Computed values

With DFT (r2SCAN), we obtain for LiTiCoH$_6$ (No. 216) a main component V$_{zz}$ of the EFG tensor at Li of 0.00 ×10²¹ V/m², a main component V$_{zz}$ of the EFG tensor at Ti of 0.00 ×10²¹ V/m², a main component V$_{zz}$ of the EFG tensor at Co of 0.00 ×10²¹ V/m², a main component V$_{zz}$ of the EFG tensor at H of 0.80 ×10²¹ V/m², a quadrupole asymmetry parameter for hydrogen of 0.38 and a magnitude of C$_Q$(H) of 0.055 MHz.
Calculations on D0a TaNi$_3$ with DFT (r2SCAN) yield a ħω_p (intraband, unscreened) of 3.59 eV, a minimum Drude plasma frequency over polarization directions of 2.80 eV, a lowest bulk plasmon energy of 16.27 eV, an absorptance averaged over the solar spectrum in the opaque limit of 43 %, a visible light transmittance of a 10 nm film of 15 % and a hyperbolic spectral bandwidth Δ(ħω) of 0.00 eV.
Calculations on a Te monovacancy in CsHoCdTe$_3$ (No. 63) (8f (0, 0.38, 0.54)) with r2SCAN+rVV10 with HSE06 band edges (remark: further charges may be stable) yield an unpaired-electron count n$_{unp}$ at a net charge of +2 of 0.00, an unpaired-electron count n$_{unp}$ at a net charge of +1 of 1 and an unpaired-electron count n$_{unp}$ at a net charge of 0 of 0.00.
With r2SCAN with HSE06 band edges, we obtain for Fe on Ca's site in Sr2CaO3 (P-3m1) (in the growth that favours it most) an E$_{form}$ at the VBM (q = +2) of -1.84 eV, an E$_{form}$ at the VBM (q = +1) of -0.95 eV, an E$_{form}$ at the VBM (q = 0) of 1.66 eV and an E$_{form}$ at the VBM (q = -1) of 5.86 eV.
With DFT (r2SCAN), we obtain for Ba$_2$CuSi$_2$O$_7$ (No. 113) (absolute temperature 300 K) a phonon frequency below which 50% of the heat is carried of 37 cm-1 and a phonon frequency below which 90% of the heat is carried of 194 cm-1.
With r2SCAN with HSE06 band edges, we obtain for Mg incorporated on the Al sublattice in K$_2$LiAlH$_6$ (No. 166) (at (0, 0, 0), Wyckoff 3a) a (1-/1+) transition level above the valence band of 1.31 eV and a (1-/1+) transition level below the conduction band of 2.38 eV.
With DFT (r2SCAN), we obtain for a LaMn$_2$SiN(100) slab (No. 63) (7.6 Å slab) (remark: not the ground state; doubtful) a workfunction of 3.56 eV.
With r2SCAN+rVV10, we obtain for amorphous Hf44Zr38Y18 oxide (remark: a learned potential made the glass) a Cahill–Pohl κ$_{min}$ at 300 K of 0.98 W/(m K), a high-temperature amorphous limit of thermal conductivity (Cahill–Pohl) of 1.1 W/(m K), a speed of sound (longitudinal) of 5.31 km s⁻¹ and a transverse speed of sound of 2.76 km s⁻¹.